Computed values

At the vdW-DF-cx level, lanthanum iridium oxide (La₆IrO₁₂) (space group #148) (remark: other calculations of this phase find no net moment) shows a total spin moment of 3.00 μB/formula unit.
According to DFT-r2SCAN, CoRh5S8 (space group F-43m) has a net magnetic moment per f.u. of 0.00 μB.